MnVO3 (R-3); GGA-PBE; volume of the unit cell (hexagonal axes): 310.5 Å³; number of atoms in the cell: 30
Ti4AgSiN2 (P-6m2); PET-OMat-S (machine-learned potential); unit cell volume (Z = 1): 104.7 Å³; volume per atom: 13.09 Å³
CoTiO3 (R-3); r²SCAN; conventional cell volume (hexagonal axes, 30 atoms): 305.7 Å³; volume per atom: 10.19 Å³
ScAlBr6 (C2); r2SCAN+rVV10; volume of the conventional unit cell (Z = 2): 457.8 Å³